Task: estimate the r2SCAN+rVV10 result for Sn5BiTe4 in I4/mmm.
Answer: orbital-resolved DOS at EF for Bi 6s (eV⁻¹ per Bi atom) 0.031, orbital-resolved DOS at EF for Bi 6p (eV⁻¹ per Bi atom) 0.47, orbital-resolved DOS at EF for Sn 5s (eV⁻¹ per Sn atom) 0.077, orbital-resolved DOS at EF for Sn 5p (eV⁻¹ per Sn atom) 0.10, orbital-resolved DOS at EF for Te 5s (eV⁻¹ per Te atom) 0.009 and orbital-resolved DOS at EF for Te 5p (eV⁻¹ per Te atom) 0.14

Q: What does r²SCAN give for AlCoV in Cmcm?
A: The orbital-resolved DOS at EF for V 3d (eV⁻¹ per V atom) is 0.68, the orbital-resolved DOS at EF for Co 3d (eV⁻¹ per Co atom) is 0.38 and the orbital-resolved DOS at EF for Al 3p (eV⁻¹ per Al atom) is 0.11.

Task: estimate the r²SCAN result for GaIn3 in Cmcm.
Answer: orbital-resolved DOS at EF for In 5s (eV⁻¹ per In atom) 0.14, orbital-resolved DOS at EF for In 5p (eV⁻¹ per In atom) 0.30, orbital-resolved DOS at EF for Ga 4s (eV⁻¹ per Ga atom) 0.11 and orbital-resolved DOS at EF for Ga 4p (eV⁻¹ per Ga atom) 0.32

Q: What does r²SCAN give for La2Ni3CuAs4 in P-4m2?
A: The orbital-resolved DOS at EF for La 5d (eV⁻¹ per La atom) is 0.25, the orbital-resolved DOS at EF for La 4f (eV⁻¹ per La atom) is 0.080, the orbital-resolved DOS at EF for Ni 3d (eV⁻¹ per Ni atom) is 0.45, the orbital-resolved DOS at EF for Cu 3d (eV⁻¹ per Cu atom) is 0.10, the orbital-resolved DOS at EF for As 4s (eV⁻¹ per As atom) is 0.020 and the orbital-resolved DOS at EF for As 4p (eV⁻¹ per As atom) is 0.23.

Q: What does r²SCAN give for Ir5TaSc4 in P4/mmm?
A: The orbital-resolved DOS at EF for Sc 3d (eV⁻¹ per Sc atom) is 0.23, the orbital-resolved DOS at EF for Ta 5d (eV⁻¹ per Ta atom) is 0.93 and the orbital-resolved DOS at EF for Ir 5d (eV⁻¹ per Ir atom) is 0.48.

Task: estimate the r²SCAN result for CaRhP in I41md.
Answer: orbital-resolved DOS at EF for Ca 3d (eV⁻¹ per Ca atom) 0.23, orbital-resolved DOS at EF for Rh 4d (eV⁻¹ per Rh atom) 0.68 and orbital-resolved DOS at EF for P 3p (eV⁻¹ per P atom) 0.47

Q: What does r²SCAN give for Fe4V in I4/m?
A: The orbital-resolved DOS at EF for V 3d (eV⁻¹ per V atom) is 0.52 and the orbital-resolved DOS at EF for Fe 3d (eV⁻¹ per Fe atom) is 0.28.

Task: estimate the r²SCAN result for SrLaCuSi3 in Fmmm.
Answer: orbital-resolved DOS at EF for Sr 4d (eV⁻¹ per Sr atom) 0.37, orbital-resolved DOS at EF for La 5d (eV⁻¹ per La atom) 1.09, orbital-resolved DOS at EF for La 4f (eV⁻¹ per La atom) 0.055, orbital-resolved DOS at EF for Cu 3d (eV⁻¹ per Cu atom) 0.10 and orbital-resolved DOS at EF for Si 3p (eV⁻¹ per Si atom) 0.20

Q: What does r²SCAN give for La2Ge3Si in Fmmm?
A: The orbital-resolved DOS at EF for La 5d (eV⁻¹ per La atom) is 0.61, the orbital-resolved DOS at EF for La 4f (eV⁻¹ per La atom) is 0.15, the orbital-resolved DOS at EF for Ge 4s (eV⁻¹ per Ge atom) is 0.085, the orbital-resolved DOS at EF for Ge 4p (eV⁻¹ per Ge atom) is 0.30 and the orbital-resolved DOS at EF for Si 3p (eV⁻¹ per Si atom) is 0.30.

Q: What does r²SCAN give for Sr2PtAuP2 in P-6m2?
A: The orbital-resolved DOS at EF for Sr 4d (eV⁻¹ per Sr atom) is 0.091, the orbital-resolved DOS at EF for Pt 5d (eV⁻¹ per Pt atom) is 0.25, the orbital-resolved DOS at EF for Au 5d (eV⁻¹ per Au atom) is 0.075 and the orbital-resolved DOS at EF for P 3p (eV⁻¹ per P atom) is 0.24.

Task: estimate the r²SCAN result for Pd7Hf in I4/mmm.
Answer: orbital-resolved DOS at EF for Hf 5d (eV⁻¹ per Hf atom) 0.21 and orbital-resolved DOS at EF for Pd 4d (eV⁻¹ per Pd atom) 0.71

Q: What does r²SCAN give for PrCu4Al8 in I4/mmm?
A: The orbital-resolved DOS at EF for Pr 5d (eV⁻¹ per Pr atom) is 0.56, the orbital-resolved DOS at EF for Cu 3d (eV⁻¹ per Cu atom) is 0.062 and the orbital-resolved DOS at EF for Al 3p (eV⁻¹ per Al atom) is 0.17.

Q: What does r²SCAN give for GaIrMnNb in F-43m?
A: The orbital-resolved DOS at EF for Nb 4d (eV⁻¹ per Nb atom) is 0.57, the orbital-resolved DOS at EF for Mn 3d (eV⁻¹ per Mn atom) is 0.84, the orbital-resolved DOS at EF for Ir 5d (eV⁻¹ per Ir atom) is 0.37, the orbital-resolved DOS at EF for Ga 4s (eV⁻¹ per Ga atom) is 0.034 and the orbital-resolved DOS at EF for Ga 4p (eV⁻¹ per Ga atom) is 0.11.

Q: What does r²SCAN give for HoPdGe in Imm2?
A: The orbital-resolved DOS at EF for Ho 5d (eV⁻¹ per Ho atom) is 0.41, the orbital-resolved DOS at EF for Pd 4d (eV⁻¹ per Pd atom) is 0.20, the orbital-resolved DOS at EF for Ge 4s (eV⁻¹ per Ge atom) is 0.016 and the orbital-resolved DOS at EF for Ge 4p (eV⁻¹ per Ge atom) is 0.38.

Q: What does r²SCAN give for La4FeRu3As4O4 in P-42m?
A: The orbital-resolved DOS at EF for O 2p (eV⁻¹ per O atom) is 0.012.

Q: What does r²SCAN give for Mn4ZnAgSe8 in F-43m?
A: The orbital-resolved DOS at EF for Ag 4d (eV⁻¹ per Ag atom) is 0.10, the orbital-resolved DOS at EF for Zn 3d (eV⁻¹ per Zn atom) is 0.007, the orbital-resolved DOS at EF for Mn 3d (eV⁻¹ per Mn atom) is 0.27 and the orbital-resolved DOS at EF for Se 4p (eV⁻¹ per Se atom) is 0.36.

Q: What does r²SCAN give for Al8Cu4Ba in I4/mmm?
A: The orbital-resolved DOS at EF for Ba 5d (eV⁻¹ per Ba atom) is 0.34, the orbital-resolved DOS at EF for Cu 3d (eV⁻¹ per Cu atom) is 0.067 and the orbital-resolved DOS at EF for Al 3p (eV⁻¹ per Al atom) is 0.19.

Q: What does r²SCAN give for Zr2AlSi in Pmmn?
A: The orbital-resolved DOS at EF for Zr 4d (eV⁻¹ per Zr atom) is 0.81, the orbital-resolved DOS at EF for Al 3p (eV⁻¹ per Al atom) is 0.11 and the orbital-resolved DOS at EF for Si 3p (eV⁻¹ per Si atom) is 0.058.

Q: What does r²SCAN give for Cu2CeRbP2 in P-3m1?
A: The orbital-resolved DOS at EF for Ce 5d (eV⁻¹ per Ce atom) is 0.14, the orbital-resolved DOS at EF for Ce 4f (eV⁻¹ per Ce atom) is 1.35, the orbital-resolved DOS at EF for Cu 3d (eV⁻¹ per Cu atom) is 0.025 and the orbital-resolved DOS at EF for P 3p (eV⁻¹ per P atom) is 0.041.

Task: estimate the r²SCAN result for Co2MgY2 in Immm.
Answer: orbital-resolved DOS at EF for Y 4d (eV⁻¹ per Y atom) 0.48 and orbital-resolved DOS at EF for Co 3d (eV⁻¹ per Co atom) 0.59

Q: What does r²SCAN give for Al2Pd2MgSc in P-3m1?
A: The orbital-resolved DOS at EF for Sc 3d (eV⁻¹ per Sc atom) is 0.99, the orbital-resolved DOS at EF for Pd 4d (eV⁻¹ per Pd atom) is 0.18 and the orbital-resolved DOS at EF for Al 3p (eV⁻¹ per Al atom) is 0.53.

Q: What does r²SCAN give for AgPt2Sr4 in R-3m?
A: The orbital-resolved DOS at EF for Sr 4d (eV⁻¹ per Sr atom) is 0.66, the orbital-resolved DOS at EF for Pt 5d (eV⁻¹ per Pt atom) is 0.13 and the orbital-resolved DOS at EF for Ag 4d (eV⁻¹ per Ag atom) is 0.011.

Task: estimate the r²SCAN result for AlTiSc4 in Cmmm.
Answer: orbital-resolved DOS at EF for Sc 3d (eV⁻¹ per Sc atom) 1.08, orbital-resolved DOS at EF for Ti 3d (eV⁻¹ per Ti atom) 0.71 and orbital-resolved DOS at EF for Al 3p (eV⁻¹ per Al atom) 0.21

Task: estimate the r2SCAN+rVV10 result for Au2La6NS in P2_1/c.
Answer: orbital-resolved DOS at EF for La 5d (eV⁻¹ per La atom) 0.94, orbital-resolved DOS at EF for La 4f (eV⁻¹ per La atom) 0.088, orbital-resolved DOS at EF for Au 5d (eV⁻¹ per Au atom) 0.074, orbital-resolved DOS at EF for N 2p (eV⁻¹ per N atom) 0.063 and orbital-resolved DOS at EF for S 3p (eV⁻¹ per S atom) 0.038